DFT results

Q: What does r2SCAN+U give for Ba2CaCuNi2F14 in Cc?
A: The electron mass (along b) is 9.5 m_e.

Q: What does HSE give for orthorhombic lanthanum nickel oxide La9Ni5O19 in Fmm2?
A: The sizes of the largest moments within atomic spheres (Ni) is 1.64 μB and the sizes of the largest moments within atomic spheres (O) is 0.19 μB.